DFT results

r2SCAN+D3(BJ) predicts that tetragonal NaN3 [I4/mcm, No. 140] has an electron effective mass of 0.97 m_e.

r2SCAN+rVV10 predicts that monoclinic Cs3Pr2SmTe6 [C2/m, No. 12] has an electron effective mass of 0.47 m_e.

DFT (r2SCAN) gives orthorhombic LaVSe3 [Pnma, No. 62] an electron effective mass of 1.30 m_e.

r2SCAN+rVV10 predicts that TlScSnS3 [Cmcm] has an electron effective mass of 0.73 m_e.